Computed values

Formula, Symmetry, System, Method, Mean atomic volume [A^3/atom]
CsAcTeSe, R3m, +0.5% uniaxial strain along [11-20], GGA-PBEsol, 40.9